Computed values

Al3Te6Y (No. 163) / r²SCAN+rVV10 / shear elastic modulus 8 GPa / Young modulus 20 GPa
Ag3Ga8Sr3 (No. 71) / r2SCAN meta-GGA / shear elastic modulus 35.7 GPa / Young modulus 89.4 GPa / Poisson's ratio ν 0.25 / density 6.50 g/cm^3 / bulk modulus of elasticity 60.3 GPa / universal anisotropy index (5G_V/G_R + K_V/K_R − 6) 0.54
Ge2Hg2PSb3 (No. 5) / r²SCAN+rVV10 / shear elastic modulus 25 GPa / Young modulus 65 GPa
AgCaLaSeTe2 (No. 63) / r²SCAN+rVV10 / shear elastic modulus 20.0 GPa / Young modulus 52.4 GPa / Poisson's ratio ν 0.31 / density 5.91 g/cm^3 / bulk modulus of elasticity 45.6 GPa / universal anisotropy index (5G_V/G_R + K_V/K_R − 6) 0.65
Cs2Cu3F12Zr (No. 166) / r2SCAN meta-GGA / shear elastic modulus 19.5 GPa / Young modulus 50.2 GPa / Poisson's ratio ν 0.29 / density 4.26 g/cm^3 / bulk modulus of elasticity 38.3 GPa / universal anisotropy index (5G_V/G_R + K_V/K_R − 6) 0.49
Ge2Pd8Se (No. 12) / r2SCAN meta-GGA / shear elastic modulus 31.7 GPa / Young modulus 88.7 GPa / Poisson's ratio ν 0.40 / density 10.5 g/cm^3 / bulk modulus of elasticity 143 GPa / universal anisotropy index (5G_V/G_R + K_V/K_R − 6) 1.5
TiMoFe4 (F-43m) / r2SCAN meta-GGA / shear elastic modulus 96.6 GPa / Young modulus 242 GPa / Poisson's ratio ν 0.25 / density 7.75 g/cm^3 / bulk modulus of elasticity 163 GPa / universal anisotropy index (5G_V/G_R + K_V/K_R − 6) 0.06
Ca3Ag2In9 (Immm) / r2SCAN meta-GGA / shear elastic modulus 24 GPa / Young modulus 63 GPa
Y2Pt3CuGe4 (P-4m2) / r2SCAN meta-GGA / shear elastic modulus 33.8 GPa / Young modulus 93.7 GPa / Poisson's ratio ν 0.39 / density 10.2 g/cm^3 / bulk modulus of elasticity 136 GPa / universal anisotropy index (5G_V/G_R + K_V/K_R − 6) 0.71
CuMoO4 (Cmcm) / r²SCAN+U+rVV10 / shear elastic modulus 37 GPa / Young modulus 95 GPa
CoNiZn (No. 164) / r2SCAN meta-GGA / shear elastic modulus 73 GPa / Young modulus 190 GPa
MoW7 (No. 229) / r2SCAN meta-GGA / shear elastic modulus 154 GPa / Young modulus 397 GPa / Poisson's ratio ν 0.29 / density 18.1 g/cm^3 / bulk modulus of elasticity 314 GPa / universal anisotropy index (5G_V/G_R + K_V/K_R − 6) 0.03